InSbS in Cm, #8
functional: r2SCAN+rVV10
bulk modulus: 35 GPa

TiCuAl3 in P3m1
functional: PET-MAD-S 1.6 (machine-learned potential)
bulk modulus: 104 GPa

Co₂Ag₃ intermetallic in R3̄m, #166
functional: PBEsol
bulk modulus: 149 GPa

Sr2Ag3InGa4 in P-4m2
functional: r²SCAN
bulk modulus: 60 GPa

ZrNbIr₆ intermetallic in P4/mmm, #123
functional: r²SCAN
bulk modulus: 313 GPa

Tb3Pd7P4 in C2/m
functional: r²SCAN
bulk modulus: 144 GPa

TiPdZnIn intermetallic in F4̄3m, #216
functional: r²SCAN
bulk modulus: 132 GPa

HoOsB4 in Pbam
functional: r²SCAN
bulk modulus: 249 GPa

praseodymium nickel silicide (PrNi₂Si₂) in I4/mmm, #139
functional: r²SCAN
bulk modulus: 132 GPa

Ba₃SiI₂ in Fddd, #70
functional: r2SCAN+rVV10
bulk modulus: 22 GPa

Y4CoZn3 in P4/mmm
functional: r²SCAN
bulk modulus: 67 GPa

molybdenum tungsten oxide (MoW₃O₈) in Pm3̄m, #221
functional: HSE06
bulk modulus: 320 GPa

chromium manganese boride (CrMnB₃) in Cmcm, #63
functional: r²SCAN
bulk modulus: 233 GPa

Sc₄FeAl₃ intermetallic in P4/mmm, #123
functional: r²SCAN
bulk modulus: 81 GPa

AgSiTeO₆ in C2/c, #15
functional: r²SCAN
bulk modulus: 127 GPa

CaSb2Te4 in R-3m
functional: r2SCAN+rVV10
bulk modulus: 32 GPa

niobium iron antimonide (Nb₆FeSb₂) in P6̄2m, #189
functional: r²SCAN
bulk modulus: 177 GPa

LaMg2Ga in Cmcm
functional: r²SCAN
bulk modulus: 48 GPa

MoFe₄Pt intermetallic in F4̄3m, #216
functional: r²SCAN
bulk modulus: 194 GPa

Ba₃Sb₂Se₇ in C2/c, #15
functional: r2SCAN+rVV10
bulk modulus: 25 GPa

Sc6PdSn2 in P-62m
functional: r²SCAN
bulk modulus: 77 GPa

Na₂Mg₂PSb in P4mm, #99
functional: PET-MAD-S 1.6 (machine-learned potential)
bulk modulus: 25 GPa

C₆H₈Cu₂I₂N₂ in P1̄, #2
functional: r2SCAN+rVV10
bulk modulus: 16 GPa

zinc manganese telluride (Zn₄MnTe₅) in I4̄, #82
functional: r2SCAN+rVV10
bulk modulus: 50 GPa